1. BaTi2O5 (barium dititanate) (space group C2, #5): r²SCAN (remark: signs depend on the cell's orientation) electrons' part of the Pockels coefficient (r43) -0.42 pm/V, electrons' part of the Pockels coefficient (r22) -1.59 pm/V, electrons' part of the Pockels coefficient (r61) -0.47 pm/V, electrons' part of the Pockels coefficient (r41) -0.03 pm/V, electrons' part of the Pockels coefficient (r12) -0.47 pm/V, electrons' part of the Pockels coefficient (r32) -0.44 pm/V
2. Sr7H12Cl2 (space group P-6, #174): r²SCAN (remark: signs depend on the cell's orientation) electrons' part of the Pockels coefficient (r11) -0.16 pm/V, electrons' part of the Pockels coefficient (r22) -0.10 pm/V
3. SrCaTeSe (space group R3m): r²SCAN and r²SCAN+rVV10 (remark: signs depend on the cell's orientation) electrons' part of the Pockels coefficient (r33) 0.03 pm/V, electrons' part of the Pockels coefficient (r13) -0.02 pm/V, electrons' part of the Pockels coefficient (r22) 0.01 pm/V, electrons' part of the Pockels coefficient (r51) -0.02 pm/V
4. BeZnTe2 (space group Pmn2_1, #31): r²SCAN and r²SCAN+rVV10 (remark: signs depend on the cell's orientation) electrons' part of the Pockels coefficient (r23) -1.86 pm/V, electrons' part of the Pockels coefficient (r42) -1.90 pm/V, electrons' part of the Pockels coefficient (r51) 1.79 pm/V, electrons' part of the Pockels coefficient (r13) 1.80 pm/V, electrons' part of the Pockels coefficient (r33) 0.04 pm/V
5. ZnNa2Si2O6 (space group Fdd2, #43): r²SCAN (remark: signs depend on the cell's orientation) electrons' part of the Pockels coefficient (r23) -0.02 pm/V, electrons' part of the Pockels coefficient (r13) 0.10 pm/V, electrons' part of the Pockels coefficient (r42) -0.02 pm/V, electrons' part of the Pockels coefficient (r33) -0.12 pm/V, electrons' part of the Pockels coefficient (r51) 0.10 pm/V
6. AlYBa2S5 (space group Cmc2_1, #36): r²SCAN and r²SCAN+rVV10 (remark: signs depend on the cell's orientation) electrons' part of the Pockels coefficient (r23) -0.57 pm/V, electrons' part of the Pockels coefficient (r42) -0.58 pm/V, electrons' part of the Pockels coefficient (r33) -0.43 pm/V, electrons' part of the Pockels coefficient (r13) 0.39 pm/V, electrons' part of the Pockels coefficient (r51) 0.41 pm/V
7. SrSi7P10 (space group P1, #1): r²SCAN (remark: signs depend on the cell's orientation) electrons' part of the Pockels coefficient (r11) 3.50 pm/V, electrons' part of the Pockels coefficient (r32) 2.94 pm/V, electrons' part of the Pockels coefficient (r43) 2.99 pm/V, electrons' part of the Pockels coefficient (r13) -2.37 pm/V, electrons' part of the Pockels coefficient (r51) -2.30 pm/V, electrons' part of the Pockels coefficient (r62) -1.69 pm/V
8. CdMgSe2 (space group Pmc2_1, #26): r²SCAN and r²SCAN+rVV10 (remark: signs depend on the cell's orientation) electrons' part of the Pockels coefficient (r33) 1.77 pm/V, electrons' part of the Pockels coefficient (r23) -0.92 pm/V, electrons' part of the Pockels coefficient (r51) -0.82 pm/V, electrons' part of the Pockels coefficient (r42) -0.90 pm/V, electrons' part of the Pockels coefficient (r13) -0.83 pm/V